scandium pyrogermanate (Sc2Ge2O7) (Fd-3m, #227) (carriers: holes) was studied in HSE06 with spin-orbit coupling where it matters, averaged at 300 K, where its avg. mh* at the HSE06 level equals 2.15 m₀.